Calculated properties

r²SCAN predicts that germanium oxide (space group Pna2$_{1}$) (at 600 K) has a median mean free path of heat carriers of 5.8 nm, a median v$_{g}$ of heat-carrying phonons of 2.6 km s⁻¹ and a median lifetime of heat-carrying phonons of 2.2 ps. r²SCAN+U predicts that Ba3CoSb2O9 (space group P-3m1) (at 300 K) has a median mean free path of heat carriers of 33 nm, a median v$_{g}$ of heat-carrying phonons of 3.1 km s⁻¹ and a median lifetime of heat-carrying phonons of 8.7 ps.